Simulation summary

K2HfSi3O9·H2O (P2_12_12_1, no. 19)
functional: r2SCAN, averaged at 300 K, over all directions
mean hole effective mass mh*: 9.34 m_0

InGaS3 (P61)
functional: r2SCAN+rVV10, averaged at 300 K
mean hole effective mass mh*: 2.98 m_0

BaAg2GeS4 (I222)
functional: r2SCAN, averaged at 300 K, over all directions
mean hole effective mass mh*: 0.49 m_0